## O8Si2V3 in Pc
r2SCAN+U results
remark: without scattering by spins
lattice thermal conductivity along the a axis at 300 K from the Boltzmann transport equation with r2SCAN+U: 14.86 W m-1 K-1
lattice contribution to the thermal conductivity along b at 300 K (Peierls–Boltzmann equation, r2SCAN with a Hubbard U correction): 14.59 W m-1 K-1
r²SCAN+U Boltzmann transport lattice thermal conductivity κ_lat along [001] at 300 K: 14.71 W m-1 K-1
lattice thermal conductivity along the most conductive direction at 300 K (BTE, r2SCAN+U): 14.93 W m-1 K-1
average κ_L at 300 K without isotope scattering (r2SCAN+U, phonon BTE): 14.66 W m-1 K-1

## YCrO3 in Pnma
r2SCAN+U results
remark: without scattering by spins
lattice thermal conductivity along the a axis at 300 K from the Boltzmann transport equation with r2SCAN+U: 9.56 W m-1 K-1
lattice contribution to the thermal conductivity along b at 300 K (Peierls–Boltzmann equation, r2SCAN with a Hubbard U correction): 9.49 W m-1 K-1
r²SCAN+U Boltzmann transport lattice thermal conductivity κ_lat along [001] at 300 K: 9.69 W m-1 K-1
lattice thermal conductivity along the most conductive direction at 300 K (BTE, r2SCAN+U): 9.69 W m-1 K-1
average κ_L at 300 K without isotope scattering (r2SCAN+U, phonon BTE): 9.61 W m-1 K-1